Calculated properties

r²SCAN run on Rb2PtO2 (I4/mmm, no. 139) finished: quadrupole coupling size (O) = 0.158 MHz, highest NQR line (O) = 0.048 MHz